Simulation summary

| Formula | Symmetry | Functional | E_form [eV atom⁻¹] |
|---|---|---|---|
| AgCu5 | R32 | PBEsol | 0.1 |
| CuZnSn intermetallic | F-43m | r2SCAN+rVV10 | 0.0 |